First-principles data

With DFT-r2SCAN, we obtain for LiHf3Re2 in P4/nmm an incompressibility of 160 GPa.